Computed values

Formula, Symmetry, Case, Functional, Remark, Result, measured
PtCuNaO₄, C2/m, -, r2SCAN+U, -, formation energy -0.98 eV/atom, -
Pd₂Cr₂WMo₃N₂, Fmmm, -, DFT-PBEsol, -, formation energy -0.22 eV/atom, -
AlNbIr₂, P4/mmm, -, PBEsol with spin–orbit coupling, -, superconducting gap 0.12 meV; gap spread 120 %; London penetration depth 38 nm; coherence length 830 nm; Sommerfeld coefficient with phonon enhancement 6.2 mJ/(K² mol of formula units); states of both spins at Fermi level 0.45 per eV per atom, -
Mg₂NaKSb₂, P4mm, -, r2SCAN with spin–orbit coupling, -, valence spin splitting 0.00 meV; conduction spin splitting 4 meV; conduction spin splitting coefficient α 0.15 eV Å, -
Rb4Te3Se, Pm, -, PET-OMat-S (machine-learned potential), -, shear modulus (Hill average) 5.74 GPa; Young's modulus (Hill average) 14.59 GPa; Poisson's ratio (Hill average) 0.271; longitudinal speed of sound in a polycrystal 2.109 km/s; transverse speed of sound in a polycrystal 1.183 km/s; elastic Debye temperature 114.0 K, -
RuCoTa, P6₃/mmc, -, DFT-HSE06, without LO-TO splitting, highest zone-center phonon 284 cm-1, -
Sc3PdPt2Ga3, P-62m, -, DFT-r2SCAN, -, interband ε2 (3 eV) 15; interband ε2 (5 eV) 8.8, -
ZnIrTa, P-62m, -, DFT-r2SCAN, -, permittivity at 633 nm (ε1) 11; permittivity at 633 nm (ε2) 25, -
Zr₈Mg, I4/mmm, -, DFT-r2SCAN, -, field gradient Vzz (Mg) 0.10 ×10²¹ V/m²; field gradient's asymmetry (Mg) 0.00; quadrupole coupling size (Mg) 0.468 MHz; highest NQR line (Mg) 0.140 MHz, -
AlSrCsSe₃, Cmcm, -, r2SCAN+rVV10, -, electron effective mass 0.38 m_e, -
hexagonal GeSb₄Te₇, -, sheared by +4.5% between the [11-20] and [1-100] axes, r2SCAN-L, -, theoretical band gap 0.18 eV, "GeSb4Te7 (amorphous): optical gap 0.5 eV (film, optical transmission)"
SnIr₂Y₂, Immm, 193Ir nuclear gamma resonance (NGR) spectrum, DFT-r2SCAN, -, isomer shift against Ir metal (Ir) 1.10 mm/s, -
Ca2AlRhO5, Cmc21, -, DFT-r2SCAN, signs depend on the cell's orientation, piezoelectric strain coefficient (d15) 12.1 pC/N; piezoelectric strain coefficient (d24) 1.4 pC/N; piezoelectric strain coefficient (d31) -0.3 pC/N; piezoelectric strain coefficient (d32) -5.2 pC/N; piezoelectric strain coefficient (d33) 17.8 pC/N, -
Rh(001) on LiTaO3(10−10) (lithium niobate structure), -, -, r2SCAN+rVV10 with HSE06 band edges, -, electron barrier 1.79 eV, -
LiGaSi, F-43m, "(110) surface, 10.3 Å film", HISS, -, theoretical band gap 0.00 eV, -
MoYSr₂O₆ double perovskite, -, -, r2SCAN+U, -, rms displacement along one axis at 298 K (Sr) 0.090 Å; rms displacement along one axis at 298 K (Y) 0.064 Å; rms displacement along one axis at 298 K (Mo) 0.057 Å; rms displacement along one axis at 298 K (O) 0.093 Å, -